DFT results

According to r2SCAN+SOC, tetragonal Ir₂RhCo₄Ni (space group P4/mmm, no. 123) has a total spin moment of 10.82 μB/formula unit. According to r2SCAN, hexagonal NaNi₂P (space group P6₃/mmc, no. 194) has a total spin moment of 0.00 μB/formula unit. According to r2SCAN, SrMn3O4 (space group Pm-3m) has a total spin moment of 0.00 μB/formula unit. At the HSE06 level, rhombohedral TiPt₂Al₄ (space group R3̄m, no. 166) (remark: other calculations of this phase find no net moment) shows a total spin moment of 1.14 μB/formula unit. According to r2SCAN, rhombohedral Ca₃Nb₄O₁₂F₂ (space group R3̄m, no. 166) has a total spin moment of 0.00 μB/formula unit. At the r2SCAN+U level, trigonal LiAgMoCl₆ (space group P3̄1c, no. 163) shows a total spin moment of 2.00 μB/formula unit. At the r2SCAN level, hexagonal Y₅In₃Al (space group P6₃/mcm, no. 193) shows a total spin moment of 0.81 μB/formula unit. At the r2SCAN level, orthorhombic CaRuO₄ (space group Pbcn, no. 60) shows a total spin moment of 0.00 μB/formula unit. At the r2SCAN level, hexagonal LuRuGe (space group P6̄2m, no. 189) shows a total spin moment of 0.00 μB/formula unit. At the r2SCAN level, Sr6Mg2In (space group Fmmm) shows a total spin moment of 0.28 μB/formula unit. According to HSE06, tetragonal LiSiBO₄ (space group I4̄, no. 82) has a total spin moment of 0.00 μB/formula unit. According to r2SCAN, ScZrN2 (space group P4/mmm) has a total spin moment of 0.00 μB/formula unit. At the r2SCAN level, orthorhombic Mg₂NiGaO₅ (space group Ima2, no. 46) (remark: another spin order may be lower) shows a total spin moment of 1.00 μB/formula unit. At the r2SCAN level, tetragonal SrMnRuP₂ (space group P4/mmm, no. 123) shows a total spin moment of 0.00 μB/formula unit. According to r2SCAN, BaTiP2 (space group P4/nmm) has a total spin moment of 0.00 μB/formula unit. According to LDA, monoclinic V₃NiO₈ (space group Cm, no. 8) (remark: another spin order may be lower) has a total spin moment of 2.21 μB/formula unit. According to SCAN, tetragonal AgCoO₂ (space group P4/mmm, no. 123) (remark: not the ground state) has a total spin moment of 3.13 μB/formula unit. At the r2SCAN+rVV10 level, MgSnO2(OH)2 (space group P21) shows a total spin moment of 0.00 μB/formula unit. At the r2SCAN level, monoclinic NaTa₃O₈ (space group C2/c, no. 15) shows a total spin moment of 0.00 μB/formula unit. At the r2SCAN+D4 level, trigonal Ge(SeO₄)₂ (space group P3̄, no. 147) shows a total spin moment of 0.00 μB/formula unit. According to r2SCAN+U, triclinic TlSn₂VF₈ (space group P1̄, no. 2) has a total spin moment of 2.00 μB/formula unit. At the r2SCAN level, tetragonal Ti₃Ge₂ (space group P4/mbm, no. 127) shows a total spin moment of 0.00 μB/formula unit. According to r2SCAN, orthorhombic Hf₃CuO (space group Cmcm, no. 63) has a total spin moment of 0.00 μB/formula unit. At the optB86b-vdW level, orthorhombic Fe₃CoPtNi₇ (space group Pmm2, no. 25) (remark: another spin order may be lower) shows a total spin moment of 14.89 μB/formula unit.